DFT results

- AlHf4N3 (P6_3/mmc, #194): r2SCAN unit-cell volume (16 atoms) 217.8 Å³
- Pt13Pd2U2Th3 (C2/m, #12): r2SCAN+rVV10 unit-cell volume 726.4 Å³, number of atoms in the cell 40
- SrPdIn2Ge (I4mm): r2SCAN conventional cell volume (10 atoms) 236.0 Å³
- orthorhombic calcium chloride (Pnnm, #58): PBE+D3 unit cell volume 164.0 Å³, number of formula units Z 2
- NaMg4Ta4WRu2 (P4/mmm): r2SCAN unit cell volume 229.6 Å³, number of formula units Z 1
- FeMnAs (P-62m, #189): PBE conventional cell volume 118.0 Å³, number of atoms in the cell 9
- MoInAuS4 (P-4m2, #115): r2SCAN+rVV10 cell volume V 561.4 Å³, number of formula units Z 4
- irarsite (IrAsS) (P2_13, #198): r2SCAN conventional cell volume (12 atoms) 196.2 Å³, volume per atom 16.35 Å³
- MnMg3O4 (Cmmm, #65): r2SCAN unit-cell volume (Z = 2) 155.4 Å³
- Au4Ca4Bi3Sb (P-43m): r2SCAN volume of the unit cell 324.3 Å³, number of formula units Z 1, volume per atom 27.02 Å³
- C5H16Cl2MgO9P2 (P-1, #2): r2SCAN+rVV10 unit cell volume 690.2 Å³, number of atoms in the cell 70
- NiTiGe2 (Pmn2_1, #31): r2SCAN volume of the conventional unit cell 117.8 Å³, number of atoms in the cell 8
- ScSbO4 (C2/m, #12): r2SCAN unit cell volume 329.1 Å³, number of atoms in the cell 24, volume per atom 13.71 Å³
- BAlNSb (Pmm2, #25): PET-MAD-S 1.6 (machine-learned potential) cell volume (4 atoms) 58.49 Å³
- InYSeS2 (Cm, #8): r2SCAN+D3(BJ) conventional cell volume 263.1 Å³, number of formula units Z 2
- CuAcTeO6 (P312, #149): mBEEF cell volume V (9 atoms) 125.2 Å³